Simulation summary

nickel zirconium sulfide NiZr<sub>3</sub>S<sub>6</sub> (P-31c, no. 163)
functional: HSE06 hybrid DFT
theoretical VBM–CBM gap: 0.00 eV

lithium protactinium selenide LiPaSe<sub>2</sub> (R-3m, no. 166)
functional: HSE06 hybrid DFT
theoretical VBM–CBM gap: 0.00 eV